DFT results

Q: What does r²SCAN give for lithium aluminum boride (LiAl3B8) (P6/mmm) (spin-orbit: if heavy)?
A: The logarithmic mean energy of the phonons that couple is 57.1 meV, the London penetration depth without defects in r2SCAN, with any correction for spin-orbit coupling is 31 nm, the coherence length without defects in r2SCAN, with any correction for spin-orbit coupling is 6967 nm and the product of λ and the phonons' mean square energy in r2SCAN, with any correction for spin-orbit coupling is 1779 meV².